Task: estimate the Boltzmann equation in PET-OMat, on a structure that the potential relaxed and DFT didn't result for TaVO4 [P42] (temperature: 300).
Answer: mean lattice thermal conductivity at 300 K by the Boltzmann equation in a learned potential 6.16 W/(m K), lattice thermal conductivity in its best direction at 300 K by the Boltzmann equation in a learned potential 6.76 W/(m K), lattice thermal conductivity in its worst direction at 300 K by the Boltzmann equation in a learned potential 5.85 W/(m K), ratio of the best direction's lattice thermal conductivity to the worst's at 300 K by the Boltzmann equation in a learned potential 1.16, mean lattice thermal conductivity with one isotope of each element at 300 K by the Boltzmann equation in a learned potential 6.16 W/(m K) and mean width of the phonons, as a share of their frequency, at 300 K by the Boltzmann equation in a learned potential 1.80 %